Task: estimate the r2SCAN+rVV10 result for Ce₃FeSe₈Tl₃ [R3̄m].
Answer: energy above the convex hull 104 meV/atom, cohesive energy (E_coh) 4.35 eV per atom, electronic density of states at the Fermi level N(E_F) 0.93 per eV per atom, bare Sommerfeld coefficient 33.0 mJ/(mol K²), density 6.22 g/cm3 and formation energy with SOC -1.222 eV per atom